NbBS (No. 164) | r2SCAN+rVV10 | mean atoms-in-molecules (AIM) charge on Nb: 1.59 e | mean atoms-in-molecules (AIM) charge on B: -0.79 e | mean atoms-in-molecules (AIM) charge on S: -0.81 e
BaMg6Zn3 (P21/m) | DFT (r2SCAN) | mean atoms-in-molecules (AIM) charge on Ba: 1.11 e | mean atoms-in-molecules (AIM) charge on Mg: 1.11 e | mean atoms-in-molecules (AIM) charge on Zn: -2.59 e
Mg2Ni3O8 (C2/m) | r2SCAN+U | mean atoms-in-molecules (AIM) charge on Mg: 1.77 e | mean atoms-in-molecules (AIM) charge on Ni: 1.56 e | mean atoms-in-molecules (AIM) charge on O: -1.03 e
BiAuOS (P21) | DFT (r2SCAN) | mean atoms-in-molecules (AIM) charge on Bi: 1.79 e | mean atoms-in-molecules (AIM) charge on Au: 0.09 e | mean atoms-in-molecules (AIM) charge on O: -1.23 e | mean atoms-in-molecules (AIM) charge on S: -0.65 e
Ti$_{3}$Zn$_{5}$ (No. 139) | DFT (r2SCAN) | mean atoms-in-molecules (AIM) charge on Ti: 1.09 e | mean atoms-in-molecules (AIM) charge on Zn: -0.65 e
Li2SnSe3 (Cc) | r2SCAN+rVV10 | mean atoms-in-molecules (AIM) charge on Li: 0.88 e | mean atoms-in-molecules (AIM) charge on Sn: 1.32 e | mean atoms-in-molecules (AIM) charge on Se: -1.03 e
Tl3Bi2InTe6 (C2/m) | r2SCAN+rVV10 | mean atoms-in-molecules (AIM) charge on Tl: 0.44 e | mean atoms-in-molecules (AIM) charge on Bi: 0.82 e | mean atoms-in-molecules (AIM) charge on In: 0.92 e | mean atoms-in-molecules (AIM) charge on Te: -0.65 e
Cs$_{2}$AgLuBr$_{6}$ (No. 225) | r2SCAN+rVV10 | mean atoms-in-molecules (AIM) charge on Cs: 0.87 e | mean atoms-in-molecules (AIM) charge on Ag: 0.57 e | mean atoms-in-molecules (AIM) charge on Lu: 2.02 e | mean atoms-in-molecules (AIM) charge on Br: -0.72 e
SrIr$_{4}$Bi$_{12}$ (No. 204) | r2SCAN+rVV10 | mean atoms-in-molecules (AIM) charge on Sr: 1.38 e | mean atoms-in-molecules (AIM) charge on Ir: -0.85 e | mean atoms-in-molecules (AIM) charge on Bi: 0.17 e
Na$_{3}$Co(CO$_{3}$)$_{2}$Cl (No. 203) | r2SCAN+U | mean atoms-in-molecules (AIM) charge on Na: 0.89 e | mean atoms-in-molecules (AIM) charge on Co: 1.49 e | mean atoms-in-molecules (AIM) charge on C: 2.36 e | mean atoms-in-molecules (AIM) charge on O: -1.34 e | mean atoms-in-molecules (AIM) charge on Cl: -0.87 e
Na2LiAlH6 (Fm-3m) | DFT (r2SCAN) | mean atoms-in-molecules (AIM) charge on Na: 0.88 e | mean atoms-in-molecules (AIM) charge on Li: 0.87 e | mean atoms-in-molecules (AIM) charge on Al: 2.36 e | mean atoms-in-molecules (AIM) charge on H: -0.83 e
CuAu$_{6}$In (No. 123) | DFT (r2SCAN) | mean atoms-in-molecules (AIM) charge on Cu: 0.41 e | mean atoms-in-molecules (AIM) charge on Au: -0.22 e | mean atoms-in-molecules (AIM) charge on In: 0.93 e
Y2Pd4CuGa3 (P-4m2) | DFT (r2SCAN) | mean atoms-in-molecules (AIM) charge on Y: 1.79 e | mean atoms-in-molecules (AIM) charge on Pd: -0.96 e | mean atoms-in-molecules (AIM) charge on Cu: -0.11 e | mean atoms-in-molecules (AIM) charge on Ga: 0.12 e
CaMgCdF$_{6}$ (No. 102) | DFT (r2SCAN) | mean atoms-in-molecules (AIM) charge on Ca: 1.69 e | mean atoms-in-molecules (AIM) charge on Mg: 1.80 e | mean atoms-in-molecules (AIM) charge on Cd: 1.51 e | mean atoms-in-molecules (AIM) charge on F: -0.83 e
NiIr$_{2}$Zn (No. 12) | DFT (r2SCAN) | mean atoms-in-molecules (AIM) charge on Ni: 0.26 e | mean atoms-in-molecules (AIM) charge on Ir: -0.41 e | mean atoms-in-molecules (AIM) charge on Zn: 0.55 e
BaCa$_{2}$Ge$_{4}$ (No. 71) | DFT (r2SCAN) | mean atoms-in-molecules (AIM) charge on Ba: 1.21 e | mean atoms-in-molecules (AIM) charge on Ca: 1.36 e | mean atoms-in-molecules (AIM) charge on Ge: -0.98 e
NdBO3 (Pnma) | DFT (r2SCAN) | mean atoms-in-molecules (AIM) charge on Nd: 2.31 e | mean atoms-in-molecules (AIM) charge on B: 2.40 e | mean atoms-in-molecules (AIM) charge on O: -1.57 e
LaNiC$_{2}$ (No. 38) | DFT (r2SCAN) | mean atoms-in-molecules (AIM) charge on La: 1.65 e | mean atoms-in-molecules (AIM) charge on Ni: 0.12 e | mean atoms-in-molecules (AIM) charge on C: -0.88 e
CsAt (No. 221) | r2SCAN+rVV10 | mean atoms-in-molecules (AIM) charge on Cs: 0.79 e | mean atoms-in-molecules (AIM) charge on At: -0.79 e
Rb2In2Sb3 (P21/c) | r2SCAN+rVV10 | mean atoms-in-molecules (AIM) charge on Rb: 0.75 e | mean atoms-in-molecules (AIM) charge on In: 0.43 e | mean atoms-in-molecules (AIM) charge on Sb: -0.79 e
C$_{14}$H$_{8}$Cl$_{2}$ (No. 2) | r2SCAN+rVV10 | mean atoms-in-molecules (AIM) charge on C: 0.00 e | mean atoms-in-molecules (AIM) charge on H: 0.06 e | mean atoms-in-molecules (AIM) charge on Cl: -0.25 e
Zr$_{6}$Ti$_{4}$Al$_{3}$Sb$_{3}$ (No. 189) | DFT (r2SCAN) | mean atoms-in-molecules (AIM) charge on Zr: 0.96 e | mean atoms-in-molecules (AIM) charge on Ti: 0.90 e | mean atoms-in-molecules (AIM) charge on Al: -1.31 e | mean atoms-in-molecules (AIM) charge on Sb: -1.82 e
PbAcO$_{2}$I (No. 11) | r2SCAN+rVV10 | mean atoms-in-molecules (AIM) charge on Pb: 1.28 e | mean atoms-in-molecules (AIM) charge on Ac: 2.19 e | mean atoms-in-molecules (AIM) charge on O: -1.36 e | mean atoms-in-molecules (AIM) charge on I: -0.75 e
Ni6CuAl3 (P21/m) | DFT (r2SCAN) | mean atoms-in-molecules (AIM) charge on Ni: -0.94 e | mean atoms-in-molecules (AIM) charge on Cu: -0.16 e | mean atoms-in-molecules (AIM) charge on Al: 1.93 e
CsYPuI$_{6}$ (No. 149) | r2SCAN+U | mean atoms-in-molecules (AIM) charge on Cs: 0.86 e | mean atoms-in-molecules (AIM) charge on Y: 1.97 e | mean atoms-in-molecules (AIM) charge on Pu: 1.47 e | mean atoms-in-molecules (AIM) charge on I: -0.72 e
Cs$_{4}$LaI$_{7}$ (No. 12) | r2SCAN+rVV10 | mean atoms-in-molecules (AIM) charge on Cs: 0.83 e | mean atoms-in-molecules (AIM) charge on La: 1.86 e | mean atoms-in-molecules (AIM) charge on I: -0.74 e
BaGeV$_{2}$O$_{8}$ (No. 12) | DFT (r2SCAN) | mean atoms-in-molecules (AIM) charge on Ba: 1.70 e | mean atoms-in-molecules (AIM) charge on Ge: 2.63 e | mean atoms-in-molecules (AIM) charge on V: 2.28 e | mean atoms-in-molecules (AIM) charge on O: -1.11 e
C$_{7}$H$_{9}$Cl$_{2}$GaN (No. 12) | r2SCAN+rVV10 | mean atoms-in-molecules (AIM) charge on N: -1.41 e | mean atoms-in-molecules (AIM) charge on H: 0.07 e | mean atoms-in-molecules (AIM) charge on Ga: 1.15 e | mean atoms-in-molecules (AIM) charge on C: 0.14 e | mean atoms-in-molecules (AIM) charge on Cl: -0.64 e
Rb$_{2}$SrOs$_{2}$O$_{7}$ (No. 139) | DFT (r2SCAN) | mean atoms-in-molecules (AIM) charge on Rb: 0.85 e | mean atoms-in-molecules (AIM) charge on Sr: 1.65 e | mean atoms-in-molecules (AIM) charge on Os: 2.33 e | mean atoms-in-molecules (AIM) charge on O: -1.14 e
BaPdGaSn (R3m) | DFT (r2SCAN) | mean atoms-in-molecules (AIM) charge on Ba: 1.22 e | mean atoms-in-molecules (AIM) charge on Pd: -0.90 e | mean atoms-in-molecules (AIM) charge on Ga: -0.10 e | mean atoms-in-molecules (AIM) charge on Sn: -0.22 e
KNaSe$_{3}$ (No. 36) | r2SCAN+rVV10 | mean atoms-in-molecules (AIM) charge on K: 0.79 e | mean atoms-in-molecules (AIM) charge on Na: 0.87 e | mean atoms-in-molecules (AIM) charge on Se: -0.55 e
Zr3Rh2Au3 (P-62m) | DFT (r2SCAN) | mean atoms-in-molecules (AIM) charge on Zr: 1.74 e | mean atoms-in-molecules (AIM) charge on Rh: -1.29 e | mean atoms-in-molecules (AIM) charge on Au: -0.88 e